DFT results

Formula, Symmetry, Functional, Result
ZnGeAsP, No. 24, DFT-r2SCAN, unit-cell volume (16 atoms) 338.7 Å³
Cs₆Br₃ClF₂, No. 12, r²SCAN+rVV10, unit-cell volume (Z = 2) 909.1 Å³
TaZr₂Se₄Te₂, No. 156, rev-vdW-DF2, unit-cell volume (Z = 1) 238.5 Å³; volume per atom 26.50 Å³
Ru₃Mo₄, No. 139, DFT-PBEsol, unit-cell volume (14 atoms) 206.2 Å³